Computed values

At the DFT (r2SCAN) level, Cu₄Se₃ (P6₃/m, no. 176) shows a magnetic moment of 0.00 μB per formula unit.
At the HSE12s level, LiCrSe₂ (R3m, no. 160) (remark: another spin order may be lower) shows a magnetic moment of 3.0 μB per formula unit.
At the DFT (PBE) level, Mn₁₁IrRh₃ (Fm3̄m, no. 225) (remark: another spin order may be lower) shows a magnetic moment of 39.06 μB per formula unit.
At the DFT (r2SCAN) level, Pr₂MgO₄ (Cmce, no. 64) (remark: 4f moments left out) shows a magnetic moment of 0.00 μB per formula unit.